First-principles data

| Crystal | Space group | Theory | Remark | Result |
|---|---|---|---|---|
| Ga4Pd3TiY2 | P-4m2 | DFT (r2SCAN) | - | volume of the unit cell 185.7 Å³; number of atoms in the cell 10 |
| AgPd2La8 | C2/m | DFT (r2SCAN) | - | volume of the unit cell (22 atoms) 683.9 Å³ |
| Zr2GeTe | P6_3/mmc | DFT (r2SCAN) | - | volume of the unit cell 189.5 Å³; number of atoms in the cell 8 |
| Mo2Ti2N3 | I4/mmm | SevenNet-l3i5 (machine-learned potential) | - | volume of the unit cell (Z = 2) 153.1 Å³ |
| PtCs2O2 | Immm | r²SCAN+rVV10 | - | volume of the unit cell (10 atoms) 200.4 Å³ |
| Al7P2As3Sb2 | Cm | DFT (PBEsol) | - | volume of the unit cell 667.1 Å³; number of atoms in the cell 28 |
| SnInAg6 | Pmm2 | PET-OMat-S (machine-learned potential) | - | volume of the unit cell 158.1 Å³; number of atoms in the cell 8; volume per atom 19.76 Å³ |
| ZrTmKSe4 | P-1 | r²SCAN+rVV10 | - | volume of the unit cell 422.2 Å³; number of formula units Z 2 |
| RbHClF | Cm | DFT (PBEsol) | - | volume of the unit cell (Z = 2) 195.9 Å³ |
| AlTi5 | Cmmm | DFT (r2SCAN) | - | volume of the unit cell 202.2 Å³; number of formula units Z 2 |
| Co2SrGe2 | I4/mmm | DFT (r2SCAN) | - | volume of the unit cell (10 atoms) 179.2 Å³ |
| Cr3Ti2HfGe3 | Amm2 | DFT (PBEsol) | - | volume of the unit cell 262.4 Å³; number of atoms in the cell 18 |
| AlAg2MgBa | I-4m2 | PET-MAD-S 1.6 (machine-learned potential) | - | volume of the unit cell 250.1 Å³; number of formula units Z 2 |
| NbLi5P3 | Imm2 | DFT (r2SCAN) | - | volume of the unit cell 308.5 Å³; number of formula units Z 2 |
| CO2 | P4_2/mnm | r²SCAN+D3(BJ) | doubtful: two programs disagree under rVV10 | volume of the unit cell 83.86 Å³; number of formula units Z 2; volume per atom 13.98 Å³ |
| HfZr3Se8 | P-4m2 | r²SCAN+rVV10 | - | volume of the unit cell 285.4 Å³; number of atoms in the cell 12; volume per atom 23.78 Å³ |